| formula | symmetry | case | method | static permittivity, as AMSET was given it | polar phonon's effective energy [meV] |
|---|---|---|---|---|---|
| Hg2BeTe3 | No. 9 | - | phonons at Γ and the response to a field (r2SCAN+rVV10) | 17.3 | 12 |
| MgPo | R-3m | temperature: 900, bands: hse06, carriers: electrons, doping: 19 | phonons at Γ and the response to a field (r2SCAN+rVV10) | 23.6 | 27 |
| TaCu3Po4 | No. 215 | temperature: 600, bands: hse06, carriers: electrons, doping: 19 | phonons at Γ and the response to a field (r2SCAN) | 10.5 | 9 |
| chalcopyrite copper gallium sulfide | - | - | phonons at Γ and the response to a field (r2SCAN+rVV10) | 9.6 | 41 |